First-principles data

We ran r2SCAN on Nb2Ir2InSb (I-42d) (at 300 K) and found that its lattice thermal conductivity along the a axis within a single 100 nm grain is 8.3 W m-1 K-1, its intragranular κ_lat along the b axis (grain size 100 nm) is 8.3 W m-1 K-1 and its c-axis lattice thermal conductivity of a single 100 nm grain is 7.6 W m-1 K-1.
When a (110) slab of cadmium zinc telluride (CdZn3Te4) (I-42m, #121) is calculated with r2SCAN, the specific surface energy is 0.30 J m⁻².